Calculated properties

[an independent-particle absorption spectrum (r2SCAN+rVV10, shifted to HSE06's gap)] Ca₃Ti₂ON₄ (space group No. 71): birefringence at 589 nm = 0.152, refractive index at 589 nm = 2.71, theoretical height of the onset of absorption above the band gap = 0.01 eV
[an independent-particle absorption spectrum (r2SCAN, shifted to HSE06's gap)] HgSnF₆ (space group No. 148): birefringence at 589 nm = 0.012, refractive index at 589 nm = 1.55, theoretical height of the onset of absorption above the band gap = 1.01 eV
[an independent-particle absorption spectrum (r2SCAN, shifted to HSE06's gap)] TiSb₂O₅ (space group No. 60): birefringence at 589 nm = 0.120, refractive index at 589 nm = 2.71, theoretical height of the onset of absorption above the band gap = 0.09 eV
[an independent-particle absorption spectrum (r2SCAN+rVV10, shifted to HSE06's gap)] SiTe (space group No. 36): birefringence at 589 nm = 1.261, refractive index at 589 nm = 3.26, theoretical height of the onset of absorption above the band gap = 0.45 eV
[an independent-particle absorption spectrum (r2SCAN+rVV10, shifted to HSE06's gap)] Cs2SCl5 (space group P4/mmm): birefringence at 589 nm = 2.856, refractive index at 589 nm = 3.19, theoretical height of the onset of absorption above the band gap = 0.33 eV
[an independent-particle absorption spectrum (r2SCAN+rVV10, shifted to HSE06's gap)] AgI₂ (space group No. 14): birefringence at 589 nm = 4.271, theoretical height of the onset of absorption above the band gap = 0.47 eV
[an independent-particle absorption spectrum (r2SCAN, shifted to HSE06's gap)] tetragonal rutile SnO₂: birefringence at 589 nm = 0.074, refractive index at 589 nm = 1.98, theoretical height of the onset of absorption above the band gap = 0.78 eV; vs experimental value: size of the birefringence = 0.096 (cassiterite, at 589 nm, mean value, natural mineral), refractive index = 2 (mean index)
[an independent-particle absorption spectrum (r2SCAN+rVV10, shifted to HSE06's gap)] Hg₄SiS₆ (space group No. 9): birefringence at 589 nm = 0.123, refractive index at 589 nm = 2.91, theoretical height of the onset of absorption above the band gap = 0.05 eV
[an independent-particle absorption spectrum (r2SCAN, shifted to HSE06's gap)] cubic ZrOS: birefringence at 589 nm = 0.000, refractive index at 589 nm = 2.68, theoretical height of the onset of absorption above the band gap = 0.70 eV
[an independent-particle absorption spectrum (r2SCAN, shifted to HSE06's gap)] Hg₃TiGeF₁₀ (space group No. 4): birefringence at 589 nm = 0.492, refractive index at 589 nm = 1.95, theoretical height of the onset of absorption above the band gap = 0.07 eV
[an independent-particle absorption spectrum (r2SCAN+rVV10, shifted to HSE06's gap)] Rb₂Zn₂AsP (space group No. 187): birefringence at 589 nm = 1.115, refractive index at 589 nm = 3.11, theoretical height of the onset of absorption above the band gap = 0.06 eV
[an independent-particle absorption spectrum (r2SCAN, shifted to HSE06's gap)] Ba₂SrSn₂O₇ (space group No. 139): birefringence at 589 nm = 0.023, refractive index at 589 nm = 1.97, theoretical height of the onset of absorption above the band gap = 0.48 eV
[an independent-particle absorption spectrum (r2SCAN+rVV10, shifted to HSE06's gap)] Cd2CSe2Br4 (space group P2/m): birefringence at 589 nm = 0.728, refractive index at 589 nm = 2.19, theoretical height of the onset of absorption above the band gap = 1.02 eV
[an independent-particle absorption spectrum (r2SCAN, shifted to HSE06's gap)] KY(TeO₃)₂ (space group No. 62): birefringence at 589 nm = 0.109, refractive index at 589 nm = 1.90, theoretical height of the onset of absorption above the band gap = 0.35 eV
[an independent-particle absorption spectrum (r2SCAN, shifted to HSE06's gap)] BaSn₄O₂(BO₃)₂ (space group No. 15): birefringence at 589 nm = 0.069, refractive index at 589 nm = 2.16, theoretical height of the onset of absorption above the band gap = 1.08 eV
[an independent-particle absorption spectrum (r2SCAN+rVV10, shifted to HSE06's gap)] Al₃AsSe₃ (space group No. 8): birefringence at 589 nm = 0.033, refractive index at 589 nm = 2.62, theoretical height of the onset of absorption above the band gap = 1.10 eV
[an independent-particle absorption spectrum (r2SCAN+rVV10, shifted to HSE06's gap)] Br₂ClF (space group No. 11): birefringence at 589 nm = 0.994, refractive index at 589 nm = 2.19, theoretical height of the onset of absorption above the band gap = 0.30 eV
[an independent-particle absorption spectrum (r2SCAN, shifted to HSE06's gap)] Zr₂SnO₅ (space group No. 14): birefringence at 589 nm = 0.088, refractive index at 589 nm = 2.27, theoretical height of the onset of absorption above the band gap = 0.20 eV
[an independent-particle absorption spectrum (r2SCAN, shifted to HSE06's gap)] TiSnOF₄ (space group No. 75): birefringence at 589 nm = 0.225, refractive index at 589 nm = 1.80, theoretical height of the onset of absorption above the band gap = 0.22 eV
[an independent-particle absorption spectrum (r2SCAN, shifted to HSE06's gap)] Rb₂CuTaS₄ (space group No. 70): birefringence at 589 nm = 0.230, refractive index at 589 nm = 2.21, theoretical height of the onset of absorption above the band gap = 0.35 eV